Computed values

CsNpPuO$_6$ (#12) / r²SCAN shifted to the HSE06 gap / RI at 589 nm (25° from the c axis) 2.12 / refractive index at 589 nm for light polarized at 10° to a 2.24 / refractive index n$_b$ at 589 nm 2.39
KCoCrF$_6$ (#2) / r²SCAN+U shifted to the HSE06 gap / RI at 589 nm (60° from the c axis) 1.47 / RI at 589 nm (50° from the c axis) 1.49 / refractive index at 589 nm for light polarized at 8° to a 1.49
YAgCdCl$_6$ (#163) / r²SCAN+rVV10 shifted to the HSE06 gap / ordinary refractive index at 589 nm 1.89 / c-axis refractive index at 589 nm 1.87
Sr2CdBiSb (Cmc21) / r²SCAN shifted to the HSE06 gap + SOC / n$_a$(589 nm) 4.35 / refractive index n$_b$ at 589 nm 4.21 / c-axis refractive index at 589 nm 4.06